Computed values

Crystal  Symmetry  Method  Result
CNNbV  P3m1, #156  DFT-PBE  unit-cell volume 39.71 Å³; number of atoms in the cell 4
FeS (iron(II) sulfide)  P-62m, #189  r2SCAN+rVV10  cell volume 178.2 Å³; number of atoms in the cell 12; volume per atom 14.85 Å³
Al5InSb6  P3m1, #156  DFT-r2SCAN  cell volume V (12 atoms) 364.4 Å³
As2Fe8PbSb  I4mm, #107  DFT-PBEsol  unit cell volume 341.9 Å³; number of atoms in the cell 24